Computed values

K3AgCd2F9 (P-3m1) by hybrid DFT (HSE06) → calculated smallest direct gap 1.43 eV